{"compound": "Li4Cr3VO8", "space_group": "P2/m, no. 10", "method": "r²SCAN+U shifted to the HSE06 gap", "refractive index along c* at a wavelength of 589 nm": 1.95, "RI at 589 nm (along a)": 2.12, "nb(589 nm)": 2.14}
{"compound": "selenium monosulfide", "space_group": "P2_12_12_1, no. 19", "method": "r²SCAN+rVV10 shifted to the HSE06 gap", "RI at 589 nm (along a)": 3.07, "nb(589 nm)": 2.94, "refractive index at 589 nm for light polarized along c": 2.69}
{"compound": "K2UNpS6", "space_group": "P2_1/c, no. 14", "method": "r²SCAN+rVV10 shifted to the HSE06 gap", "refractive index at 55° from [001] at a wavelength of 589 nm": 2.70, "refractive index at 589 nm for light polarized at 20° to a": 2.82, "nb(589 nm)": 2.88}
{"compound": "K2PbCd2Te4", "space_group": "C2/m, no. 12", "method": "r²SCAN shifted to the HSE06 gap + SOC", "refractive index at 589 nm for light polarized at 34° to a": 3.28, "refractive index at 14° from [001] at a wavelength of 589 nm": 3.40, "nb(589 nm)": 3.52}
{"compound": "wurtzite magnesium oxide", "space_group": "P6_3mc, no. 186", "method": "r²SCAN shifted to the HSE06 gap", "n⊥c (λ = 589 nm)": 1.65, "refractive index at 589 nm for light polarized along c": 1.66, "experiment": "MgO (Fm-3m): refractive index 1.74 (at 589 nm); MgO (fcc, Fm-3m): refractive index 1.736 (at 589 nm)"}
{"compound": "Rb2AsP2", "space_group": "Fmmm, no. 69", "method": "r²SCAN+rVV10 shifted to the HSE06 gap", "RI at 589 nm (along a)": 2.51, "nb(589 nm)": 1.98, "refractive index at 589 nm for light polarized along c": 5.27}
{"compound": "lanthanum ditelluride", "space_group": "Immm, no. 71", "method": "r²SCAN+rVV10 shifted to the HSE06 gap", "RI at 589 nm (along a)": 3.08, "nb(589 nm)": 3.55, "refractive index at 589 nm for light polarized along c": 3.19}
{"compound": "RbTl2I3", "space_group": "I4/mmm", "method": "r²SCAN shifted to the HSE06 gap + SOC", "n⊥c (λ = 589 nm)": 2.40, "refractive index at 589 nm for light polarized along c": 2.34}
{"compound": "C16H24N6O22", "space_group": "P-1, no. 2", "method": "r²SCAN+rVV10 shifted to the HSE06 gap", "refractive index at 589 nm for light polarized at 23° to a": 1.55, "refractive index at 589 nm in a direction 14° from the b axis": 1.78, "refractive index at 28° from [001] at a wavelength of 589 nm": 1.85}
{"compound": "SbSe2", "space_group": "C2/m, no. 12", "method": "r²SCAN+rVV10 shifted to the HSE06 gap", "refractive index at 589 nm for light polarized at 9° to a": 3.52, "refractive index at 589 nm nearly normal to the ab plane": 4.62, "nb(589 nm)": 4.95}
{"compound": "C8H24F6N2Tc", "space_group": "R-3, no. 148", "method": "r²SCAN+rVV10 shifted to the HSE06 gap", "n⊥c (λ = 589 nm)": 1.51, "refractive index at 589 nm for light polarized along c": 1.52}
{"compound": "Pb2TmPaS6", "space_group": "R3", "method": "r²SCAN+rVV10 shifted to the HSE06 gap", "n⊥c (λ = 589 nm)": 2.89, "refractive index at 589 nm for light polarized along c": 2.79}